Computed values

r²SCAN run on B20 CoSi [P213, no. 198] finished: unit cell volume = 84.20 Å³, number of atoms in the cell = 8, volume per atom = 10.53 Å³
HSE06+D3 run on layered perovskite Sr2Nb2O7 [Cmc21, no. 36] finished: unit cell volume = 589.6 Å³, number of formula units Z = 4, volume per atom = 13.40 Å³